compound; space group; functional; unit cell volume [Å³]; number of atoms in the cell
Ti6Si2C; P4/mmm; HISS; 129.5; 9
tetragonal TaNiIr2; No. 119; MACE-MPA-0 (machine-learned potential); 114.8; 8